DFT results

formula	symmetry	case	measured	theory	remark	conduction band minimum below the vacuum level [eV]
Li<sub>8</sub>SiO<sub>6</sub> (octalithium silicate)	#185	(11-20) slab, O-terminated, with 3 Li (out of Li<sub>3</sub>O) and Li<sub>2</sub>O<sub>2</sub> beneath, from the bulk band edges	-	HSE06 hybrid DFT	-	-0.36
Sr<sub>3</sub>(AsO<sub>4</sub>)<sub>2</sub> (strontium orthoarsenate)	#166	(01-12) slab, O-terminated, with Sr, O and As beneath, from the bulk band edges	-	HSE06 hybrid DFT	-	1.41
wurtzite beryllium telluride(10-10)	-	BeTe-terminated, with BeTe beneath, from the bulk band edges	-	HSE06 hybrid DFT	-	2.65
YHBrI	-	neutral Y vacancy in a sheet, 36-atom cell	-	HSE06 hybrid DFT	doubtful	5.00
SnCsSe<sub>3</sub>(100)	#2	Se-terminated, with CsSnSe beneath, from the bulk band edges	-	HSE06 hybrid DFT	-	3.84
Bi2(SeO3)2(SeO4)	C2/c	(310) surface, ending in Bi over BiO3, from the bulk band edges	-	r2SCAN meta-GGA	-	2.70
V<sub>2</sub>Ti<sub>2</sub>GaSe<sub>8</sub>(001)	#44	terminated by 2 Se, with 2 Se and 2 Ti beneath, from the bulk band edges	-	r2SCAN meta-GGA	-	5.12
Mg3Sb2	P-3m1	(0001) surface, ending in half a plane of Mg over Sb, from the bulk band edges	Mg3Sb2 (P-3m1): surface electron affinity 3 eV	r2SCAN+rVV10	-	3.16
Be<sub>2</sub>GeSiAs<sub>4</sub>(110)	#82	As-terminated, with BeSi beneath, from the bulk band edges	-	r2SCAN meta-GGA	-	4.43
SnGeTe<sub>2</sub>(010)	#6	terminated by half a layer of SnTe, with GeTe beneath, from the bulk band edges	-	HSE06 hybrid DFT	-	3.92
rock-salt SrS	Fm-3m	(110) surface, ending in SrS over SrS, from the bulk band edges	-	HSE06 hybrid DFT	-	1.77
C<sub>10</sub>H<sub>8</sub>O<sub>6</sub>Zn(11-1)	#15	terminated by O (out of CO), with half a layer of H, half a layer of H, H, H, C (out of CO) and C beneath, from the bulk band edges	-	r2SCAN+rVV10	-	3.82
In<sub>4</sub>Te<sub>3</sub> (tetraindium tritelluride)	#58	(100) slab, In-terminated, with InTe<sub>3</sub> beneath, from the bulk band edges	-	r2SCAN+rVV10	-	4.78
Ga<sub>2</sub>In<sub>2</sub>P<sub>3</sub>As(11-20)	#156	8.0 Å film	-	r2SCAN+D3(BJ)	-	3.68
Sr<sub>3</sub>Se<sub>2</sub>S(001)	#71	terminated by half a layer of SrS, with Sr beneath, from the bulk band edges	-	r2SCAN+rVV10	-	1.95
IrCa<sub>3</sub>SrO<sub>6</sub>(110)	#5	O-terminated, with 2 Ca, O and Ca beneath, from the bulk band edges	-	HSE06 hybrid DFT	-	2.03